DFT results

formula  symmetry  theory  calculated Vickers hardness (empirical relation) [GPa]  isotropic aggregate VP [km/s]  transverse wave speed cT in a polycrystalline solid [km/s]  Debye temperature from elastic constants [K]
SnCGeSi5  Pmm2  PBEsol  7.859  6.488  3.713  461.1